Simulation summary

Compound	Symmetry	Method	Result
In3Mg2	R-3m	GGA-PBEsol	volume of the conventional unit cell (hexagonal axes, 15 atoms) 351.1 Å³
LaAl2Si2	P-3m1	r2SCAN-L	unit cell volume (Z = 1) 107.7 Å³
ReS4Ti	P-6m2	LDA	conventional cell volume (6 atoms) 101.4 Å³
CaH4K2	I4/mmm	LAK	conventional cell volume (Z = 2) 272.9 Å³
BaInIrO6	P312	r²SCAN	volume of the conventional unit cell 144.4 Å³; number of atoms in the cell 9
Nb2PtTe6	C2/m	BEEF-vdW	conventional cell volume 519.1 Å³; number of atoms in the cell 18
orthorhombic perovskite sodium iron trifluoride	-	GGA-PBEsol	volume of the conventional unit cell (Z = 4) 239.6 Å³
Hf2N5Ti2Zr	Imm2	PET-OMAD-S (machine-learned potential)	unit-cell volume (20 atoms) 213.6 Å³; volume per atom 10.68 Å³